Calculated properties

Mg2HgSe3 (Cc), temperature: 300, mass of: Hg, mass: 112.4 | Boltzmann equation in r2SCAN+rVV10, with Hg's mass set to 112.4 | relative weight of four-phonon processes in the scattering of heat-conducting phonons at 300 K after changing the mass of one atomic species (r2SCAN Boltzmann transport) 28.3 % | Λ50 at 300 K (phonon BTE, r2SCAN, mass of one element changed) 44.2 nm | lattice thermal conductivity along the a axis at 300 K from the Boltzmann transport equation in r2SCAN with the atomic mass of one element changed 1.66 W m⁻¹ K⁻¹ | b-axis lattice thermal conductivity at 300 K (BTE, r2SCAN) with the atomic mass of one element changed 1.47 W m⁻¹ K⁻¹ | phonon thermal conductivity in the c direction at 300 K from the BTE with r2SCAN force constants and one element assigned a different mass 1.80 W m⁻¹ K⁻¹